{"formula": "In₇P₄As₃", "sg": "R3m", "xc": "PBEsol", "unit cell volume (hexagonal axes, Z = 3) [Å³]": 1116}
{"formula": "CoRu₂Cu", "sg": "P4/mmm", "xc": "SevenNet-0 (machine-learned potential)", "unit-cell volume [Å³]": 51.27, "number of formula units Z": 1}